HSE06, on r²SCAN's cells predicts that monoclinic Ca2NdNbO6 in P2_1 (remark: 4f levels left out) has a HSE06 band gap volume deformation potential of -1.91 eV and a pressure derivative of the HSE06 energy gap of 13.8 meV per GPa.